DFT-r2SCAN run on (0001)-oriented hexagonal iron silicide Fe5Si3 surface (P6_3/mcm, hexagonal), top layer Fe3Si3, then 2 Fe finished: E_vac − EF = 4.5 eV
r2SCAN+rVV10 run on trigonal silver magnesium iodide AgMgI3 (P-31m, trigonal) finished: average Bader volume per Ag atom = 24.0 Å³, average Bader volume per Mg atom = 6.6 Å³, average Bader volume per I atom = 45.8 Å³
DFT-HSE06 run on tetragonal calcium magnesium cadmium fluoride CaMgCdF6 (P4_2nm, tetragonal) finished: calculated minimum vertical gap between the valence and conduction bands = 7.34 eV, calculated Eg (with SOC) = 7.12 eV
r2SCAN+rVV10 run on (10-11)-oriented trigonal barium calcium selenide BaCa2Se3 surface (P-3m1, trigonal), top layer half a layer of Se, then Ca, Se and Ba finished: outward relaxation of surface Se atoms relative to the slab center = -0.13 Å